First-principles data

double perovskite TaGaCa2O6
functional: DFT (r2SCAN)
bulk modulus B: 185 GPa

Rb2Pd4U6S17 (P4/mnc)
functional: hybrid DFT (HSE06)
theoretical direct band gap: 1.74 eV

rhombohedral Bi2Ge2Te5 (R3m, rhombohedral), at 600 K
functional: r2SCAN+rVV10
κph: 0.72 W m⁻¹ K⁻¹
κ_lat without phonon-isotope scattering: 0.72 W m⁻¹ K⁻¹
phonon thermal conductivity for a grain size of 100 nm: 0.65 W m⁻¹ K⁻¹
lattice heat diffusivity: 0.55 mm²/s
CV: 1.30 MJ/(m³ K)
Cv-weighted anharmonic phonon linewidth as % of frequency: 4.4

trigonal Sn2Au2YCa (P-3m1, trigonal)
functional: DFT-PBEsol
DOS near EF (about ±0.2 eV): 0.486 states/eV per atom
isotropic shear modulus μ (Hill approximation): 31.34 GPa
Young's modulus E in the Hill approximation: 80.27 GPa
single-crystal elastic constant C11: 136.5 GPa
single-crystal elastic constant C12: 48.45 GPa
single-crystal elastic constant C13: 42.74 GPa

hexagonal LiNa2P (P63/mmc, hexagonal)
functional: r2SCAN shifted to the HSE06 gap
real part of the refractive index at 589 nm with the electric field perpendicular to c: 2.77
n (E ∥ c, λ = 589 nm): 3.11

tetragonal WTa2ZrC4 (I-4m2, tetragonal), neutral missing tungsten atom (VW), 32-atom cell
functional: vdW-DF2
DOS near EF (about ±0.4 eV): 0.314 states/eV per atom

tetragonal Au2SrS2 (I41/amd, tetragonal), fluorine substituting for sulfur (FS)
functional: r2SCAN+rVV10 with HSE06 band edges
(+/-) thermodynamic transition level above the valence band edge: 0.71 eV
(+/-) thermodynamic transition level below the conduction band edge: 1.72 eV

orthorhombic InCuBi2Se5 (Cmc21, orthorhombic)
functional: r2SCAN shifted to the HSE06 gap + SOC
refractive index along the a axis at 589 nm: 4.63
refractive index nb at 589 nm: 4.64
n (E ∥ c, λ = 589 nm): 3.90

YZn12/CdZnTe2(001) interface
functional: DFT (r2SCAN)
interfacial energy: 0.67 J/m^2

orthorhombic IrSr2Ba (Cmcm, orthorhombic)
functional: r2SCAN+rVV10
theoretical SOC-corrected band gap: 0.00 eV

triclinic V2NbO6 (P1, triclinic), at 300 K
functional: r2SCAN+U
median free path of the heat carriers: 40 nm
median group velocity of heat-carrying phonons: 3.7 km s⁻¹
median τ of heat-carrying phonons: 9.8 ps

double perovskite MnNiTb2O6
functional: r2SCAN+U
cV(298 K): 0.365 J/g·K